compound, symmetry, method, result
N2 O1 Ti6, P-31m, DFT (r2SCAN), shear modulus 103 GPa; Young's modulus 263 GPa
Cr1 Mn3 Nb2, R-3m, DFT (r2SCAN), shear modulus 104 GPa; Young's modulus 247 GPa; Poisson ratio 0.19; density 7.87 g/cm³; hydrostatic bulk modulus 131 GPa; universal anisotropy index 0.11
Ag1 Au4 Cu1 Pd2, P4/mmm, DFT (r2SCAN), shear modulus 32.2 GPa; Young's modulus 90.2 GPa; Poisson ratio 0.40; density 15.1 g/cm³; hydrostatic bulk modulus 153 GPa; universal anisotropy index 2.0
Cu1 Mg1 Y1, P-62m, DFT (r2SCAN), shear modulus 22.0 GPa; Young's modulus 59.2 GPa; Poisson ratio 0.34; density 4.59 g/cm³; hydrostatic bulk modulus 63.2 GPa; universal anisotropy index 1.4
H5As3O10, P-1, r2SCAN+rVV10, shear modulus 21.7 GPa; Young's modulus 53.0 GPa; Poisson ratio 0.22; density 3.63 g/cm³; hydrostatic bulk modulus 27.9 GPa; universal anisotropy index 3.8
BaIr2Sn2, P4/nmm, DFT (r2SCAN), shear modulus 36.1 GPa; Young's modulus 97.2 GPa; Poisson ratio 0.35; density 10.8 g/cm³; hydrostatic bulk modulus 105 GPa; universal anisotropy index 0.09
N5 O2 Zr5, Cm, DFT (r2SCAN), shear modulus 124 GPa; Young's modulus 316 GPa; Poisson ratio 0.28; density 6.45 g/cm³; hydrostatic bulk modulus 234 GPa; universal anisotropy index 0.72
ordered K1.5Na1.5Ni2O4, P1, r2SCAN+U, shear modulus 23 GPa; Young's modulus 58 GPa
Al1 Ni1 O8 W2, P1, r2SCAN+U, shear modulus 96 GPa; Young's modulus 249 GPa
Ni1 P8 Ru3, P2/m, DFT (r2SCAN), shear modulus 123 GPa; Young's modulus 301 GPa; Poisson ratio 0.23; density 5.87 g/cm³; hydrostatic bulk modulus 179 GPa; universal anisotropy index 0.75
Sc2ZrRh, Imm2, DFT (r2SCAN), shear modulus 51.5 GPa; Young's modulus 130 GPa; Poisson ratio 0.26; density 5.79 g/cm³; hydrostatic bulk modulus 89.1 GPa; universal anisotropy index 0.15
Ga2 La1 Nb2, I4/mmm, DFT (r2SCAN), shear modulus 35.7 GPa; Young's modulus 96.2 GPa; Poisson ratio 0.35; density 7.31 g/cm³; hydrostatic bulk modulus 103 GPa; universal anisotropy index 3.9
O4 Ti1 V1, C2/m, r2SCAN+U, shear modulus 62.8 GPa; Young's modulus 169 GPa; Poisson ratio 0.34; density 3.84 g/cm³; hydrostatic bulk modulus 177 GPa; universal anisotropy index 0.50
Al1 Au3 Cu1, Cmcm, DFT (r2SCAN), shear modulus 26.7 GPa; Young's modulus 75.6 GPa; Poisson ratio 0.42; density 14.5 g/cm³; hydrostatic bulk modulus 150 GPa; universal anisotropy index 4.2
RbBaZrNbO6, P4/nmm, DFT (r2SCAN), shear modulus 102 GPa; Young's modulus 252 GPa
Ca3 Mg1 Se4, Cmmm, DFT (r2SCAN), shear modulus 36 GPa; Young's modulus 89 GPa